Simulation summary

We ran r2SCAN+U on Cd1 O3 V1 [#62] (for T = 300 K) and found that its ω at 50% κ_ph accumulation (100 nm grains) is 66 1/cm and its ω at 90% κ_ph accumulation (100 nm grains) is 451 1/cm. When Ba1 F4 O2 W1 [#13] is calculated with r2SCAN, the conduction-band effective mass along c is 20 m₀, the effective electron mass along a* is 28 m₀ and the electron effective mass along the b axis is 43 m₀. We ran r2SCAN on the (0001) surface plane of Al8 C3 N4 [#166] (terminated by Al over C) and found that its outward relaxation of surface Al atoms relative to the slab center is -0.07 angstrom. We ran PET-OMAD-S (machine-learned potential) on Pb3S2Se [P-3m1] (remark: without LO-TO splitting) and found that its highest-frequency Γ mode without LO–TO splitting is 205 1/cm.